We ran r²SCAN+rVV10 on FeRh(100) (Pm-3m)/Te(10-10) (P3121) and found that its shortest interfacial contact distance is 2.59 Å and its interface dipole barrier is -0.273 eV.
We ran r²SCAN+rVV10 on TiC(100) (Fm-3m)/ZrSiO4(110) (I41/amd) and found that its shortest interfacial contact distance is 2.15 Å and its interface dipole barrier is -0.272 eV.
We ran r²SCAN+rVV10 on Fm-3m Au(111) on Fm-3m Na2Te(111) and found that its shortest interfacial contact distance is 2.94 Å and its interface dipole barrier is 2.17 eV.
We ran r²SCAN+rVV10 on VRh3(100) (Pm-3m)/PbTiO3(100) (Pm-3m) and found that its shortest interfacial contact distance is 1.92 Å and its interface dipole barrier is 1.00 eV.